Calculated properties

## CsPd2Sb2 (C2/m)
r2SCAN meta-GGA results
cell volume (Z = 2): 307.0 Å³

## Pd₂Ca₂TeSeO₁₂ (C2)
r2SCAN meta-GGA results
unit cell volume (36 atoms): 450.6 Å³

## Ca₃NaN (P3m1)
r2SCAN meta-GGA results
unit cell volume: 149.4 Å³
number of atoms in the cell: 5
volume per atom: 29.88 Å³

## Cr₇Zn₂SbSe₂S₆ (P3̄1m)
r2SCAN meta-GGA results
unit cell volume (Z = 1): 315.9 Å³

## InPdPtLa (R3m)
GGA-PBEsol results
unit-cell volume (hexagonal axes): 259.1 Å³
number of formula units Z: 3

## Mg2Hg3ZnS6 (P3m1)
r2SCAN meta-GGA results
conventional cell volume: 285.8 Å³
number of formula units Z: 1

## W₂NiO₆ (P4₂/mnm)
r2SCAN+U results
conventional cell volume: 199.1 Å³
number of formula units Z: 2

## Ag5Pd3 (I4/mmm)
EAM (force field) results
unit cell volume (16 atoms): 255.9 Å³
volume per atom: 15.99 Å³